First-principles data

At the DFT-PBEsol level, WC-type NbN (space group P-6m2) shows a cell volume of 21.19 Å³, a number of atoms in the cell of 2 and a volume per atom of 10.59 Å³. At the DFT-r2SCAN level, SnNi₂Tm₂ (space group P4/mbm) shows a volume of the unit cell (10 atoms) of 187.6 Å³. According to DFT-r2SCAN, B20 TcSi has a cell volume of 106.8 Å³ and a number of atoms in the cell of 8. At the DFT-r2SCAN level, Al₄NiLa (space group Cmcm) shows a unit cell volume (Z = 4) of 440.4 Å³. At the DFT-HSE06 level, Ru₂ZnCa₂ (space group C2/m) shows a unit cell volume (Z = 2) of 207.9 Å³. According to HSE06+D3, sulfur (S) (space group P2₁/c) has a unit cell volume (36 atoms) of 1010 Å³. At the DFT-r2SCAN level, MnSr₃N₃ (space group P6₃/m) shows a conventional cell volume (14 atoms) of 266.4 Å³. According to DFT-r2SCAN, Cm₃TaO₇ (space group Pnma) has a unit cell volume of 629.6 Å³ and a number of atoms in the cell of 44. According to r²SCAN+rVV10, Zn₃Cu₂Ni₂Ge (space group Pn3̄m) has a unit-cell volume (16 atoms) of 192.2 Å³. At the r²SCAN+rVV10 level, scandium monochloride (ScCl) (space group R3̄m) shows a conventional cell volume (hexagonal axes) of 274.8 Å³ and a number of formula units Z of 6. According to DFT-r2SCAN, VGeO₄ (space group I4₁md) has a cell volume of 230.2 Å³, a number of formula units Z of 4 and a volume per atom of 9.590 Å³. According to r²SCAN+U, Ti₄LaSr₃O₁₂ (space group Amm2) has a volume of the unit cell (40 atoms) of 480.8 Å³ and a volume per atom of 12.02 Å³. At the PBE+D3 level, Zn4S3Se (space group P-43m) shows a cell volume of 161.8 Å³, a number of formula units Z of 1 and a volume per atom of 20.22 Å³. At the DFT (LDA) level, HZnOF (space group Pnma) shows a unit cell volume (16 atoms) of 143.4 Å³. At the DFT-r2SCAN level, Cu₄Pt (space group I4/m) shows a unit cell volume of 123.0 Å³ and a number of formula units Z of 2. At the DFT (LDA) level, zinc blende boron arsenide shows a unit cell volume of 107.0 Å³ and a number of formula units Z of 4. At the DFT-r2SCAN level, CdMg₂O₃ (space group P3̄m1) shows a unit cell volume of 63.24 Å³ and a number of formula units Z of 1. At the optB88-vdW level, B2 CuSc (space group Pm-3m) shows a unit cell volume of 34.27 Å³ and a number of formula units Z of 1. At the PET-MAD-S 1.6 (machine-learned potential) level, CuSrBa (space group I4mm) shows a conventional cell volume of 225.4 Å³ and a number of formula units Z of 2. According to DFT-r2SCAN, antimony tribromide (SbBr₃) (space group R3̄c) has a cell volume V (hexagonal axes) of 794.6 Å³, a number of formula units Z of 6 and a volume per atom of 33.11 Å³. According to DFT-r2SCAN, lithium metatitanate (Li₂TiO₃) (space group C2/m) has a unit cell volume of 211.0 Å³ and a number of formula units Z of 4. According to MS2, PdMoTa₂ (space group Fm3̄m) has a unit-cell volume of 261.5 Å³ and a number of formula units Z of 4. According to PET-OMat-S (machine-learned potential), Nb2Ru2CN (space group Imma) has a unit cell volume (Z = 4) of 296.6 Å³. At the DFT-PBE level, HgCdSSe (space group P3m1) shows a conventional cell volume of 113.7 Å³ and a number of formula units Z of 1.